{"compound": "Zn₄TeSe₃", "space_group": "P4̄3m", "system": "hole transport", "method": "PBEsol on HSE06 bands with spin–orbit coupling", "drift mobility at 300 K [cm²/(V s)]": 95, "weighted mobility at 300 K [cm²/(V s)]": 80, "diffusion coefficient at 300 K [cm²/s]": 2.5, "momentum relaxation time at 300 K [fs]": 32, "acoustic branches share of resistance to nearest 5 percent": 10, "conductivity mass at 300 K [m_e]": 0.59}
{"compound": "chalcopyrite silver gallium sulfide", "space_group": "I4̄2d", "system": "hole transport", "method": "PBEsol on HSE06 bands with spin–orbit coupling", "remark": "The power factor isn't converged with the carriers' mesh of wavevectors", "drift mobility at 300 K (a) [cm²/(V s)]": 29, "drift mobility at 300 K (c) [cm²/(V s)]": 53}